TPSS gives NiO (space group R-3m) a net moment of 0.00 μB/formula unit.
r2SCAN gives NaEuZnO3 (space group P63mc) (remark: the magnetic order is undecided) a net moment of 6.0 μB/formula unit.
r2SCAN+U gives Na2MgGeO4 (space group P2/c) a net moment of 0.00 μB/formula unit.
LAK gives Co2PdNi (space group P-6m2) (remark: another spin order may be lower) a net moment of 4.80 μB/formula unit.
LMBJ predicts that Ba2CuF6 (space group Cmce) has a net moment of 1.00 μB/formula unit.
r2SCAN gives Sr3WO6 (space group Cc) a net moment of 0.00 μB/formula unit.
r2SCAN predicts that SiS2 (space group Fdd2) has a net moment of 0.00 μB/formula unit.
r2SCAN+rVV10 gives PdPtBi2 (space group P-3m1) a net moment of 0.00 μB/formula unit.
r2SCAN gives C49 HfSi2 a net moment of 0.00 μB/formula unit.
PBE gives Sr2CdOsO6 (space group Fm-3m) (remark: another spin order may be lower) a net moment of 2.0 μB/formula unit.
r2SCAN gives LiMg2TcN4 (space group Pmn21) a net moment of 0.00 μB/formula unit.
LDA predicts that BiSbMnFeO6 (space group R3) (remark: another spin order may be lower) has a net moment of 7.07 μB/formula unit.
PBE gives La2RuAlO6 (space group I4/m) (remark: another spin order may be lower) a net moment of 1.0 μB/formula unit.
r2SCAN gives C54 TiGe2 a net moment of 0.00 μB/formula unit.
PBE+U predicts that Gd3Pd4As4 (space group Pmmm) (remark: another spin order may be lower) has a net moment of 21.58 μB/formula unit.
PBE gives PbFeO2 (space group P4/mmm) (remark: another spin order may be lower) a net moment of 3.82 μB/formula unit.